Simulation summary

When RbNdSe₂ [R-3m, no. 166] is calculated with HSE06 (remark: 4f levels left out), the computed minimum direct band gap is 3.26 eV.

When Tl3PaU3S8 [R-3m] is calculated with r2SCAN+rVV10, the computed minimum direct band gap is 0.17 eV and the computed band-gap energy (incl. SOC) is 0.00 eV.

We ran HSE06 on AgCdScCl₆ [P-31c, no. 163] and found that its computed minimum direct band gap is 4.37 eV and its computed band-gap energy (incl. SOC) is 4.31 eV.

When YNbO₂(TeO₃)₂ [Cmce, no. 64] is calculated with HSE06, the computed minimum direct band gap is 4.08 eV, the computed band-gap energy (incl. SOC) is 3.99 eV and the computed spin-orbit-corrected direct band-gap energy is 4.07 eV.